First-principles data

CaMgO2 (space group No. 166) was studied in rigid-ion Morse (force field), where its cell volume V (hexagonal axes, 12 atoms) equals 138.5 Å³ and its volume per atom equals 11.54 Å³. Within DFT-PBEsol, FeNb2TaZr2 (space group No. 12) is found to have a unit cell volume (Z = 2) of 216.7 Å³ and a volume per atom of 18.06 Å³. Within DFT-PBEsol, Al2LaO6Sc (space group No. 44) is found to have a cell volume of 204.6 Å³ and a number of formula units Z of 2. AlReV2 (space group No. 131) was studied in DFT-PBEsol, where its volume of the conventional unit cell (Z = 2) equals 109.0 Å³ and its volume per atom equals 13.63 Å³. GeHfNi (space group No. 187) was studied in DFT-r2SCAN, where its unit-cell volume equals 45.66 Å³, its number of atoms in the cell equals 3 and its volume per atom equals 15.22 Å³. Within PET-OMAD-S (machine-learned potential), AsINa4 (space group No. 139) is found to have a volume of the unit cell (Z = 2) of 372.8 Å³. N3PtV4 (space group No. 194) was studied in DFT-r2SCAN, where its conventional cell volume equals 161.1 Å³ and its number of atoms in the cell equals 16. Nb3In (space group P63/mmc) was studied in DFT-r2SCAN, where its conventional cell volume equals 151.5 Å³ and its number of atoms in the cell equals 8. Within DFT-r2SCAN, CeLi3S3 (space group No. 148) is found to have a conventional cell volume (hexagonal axes) of 874.9 Å³ and a number of formula units Z of 6. B2N2Zr3 (space group No. 166) was studied in DFT-r2SCAN, where its unit cell volume (hexagonal axes, 21 atoms) equals 237.7 Å³. Se2Te (space group No. 5) was studied in r2SCAN+rVV10, where its unit cell volume (6 atoms) equals 172.9 Å³ and its volume per atom equals 28.82 Å³. Within DFT-r2SCAN, CrNb11O12 (space group I4/mmm) is found to have a cell volume (48 atoms) of 591.4 Å³. Within PET-OMat-S (machine-learned potential), akimotoite (MgO3Si) (space group No. 148) is found to have a volume of the conventional unit cell (hexagonal axes, Z = 6) of 272.1 Å³ and a volume per atom of 9.070 Å³. NiRuSi2 (space group No. 4) was studied in PET-OMat-S (machine-learned potential), where its conventional cell volume equals 98.06 Å³ and its number of atoms in the cell equals 8. Within r2SCAN+rVV10, AgF2MoO4P (space group No. 63) is found to have a conventional cell volume (36 atoms) of 519.8 Å³ and a volume per atom of 14.44 Å³. Within r2SCAN+rVV10, GdPt3Si (space group No. 99) is found to have a cell volume of 88.25 Å³ and a number of atoms in the cell of 5.